Simulation summary

Al5Rb2Cs2F19 (P4/mmm), compare: mixture | RPBE against the same mixture | RPBE formation energy with respect to the mixture of competing phases 45 meV/atom
half-Heusler BiNiY, compare: mixture | RPBE against the same mixture | RPBE formation energy with respect to the mixture of competing phases -65 meV/atom
Al3Ba (Cmcm), compare: mixture | RPBE against the same mixture | RPBE formation energy with respect to the mixture of competing phases 22 meV/atom
ThZrO4 (C2/c), compare: mixture | RPBE against the same mixture | RPBE formation energy with respect to the mixture of competing phases 26 meV/atom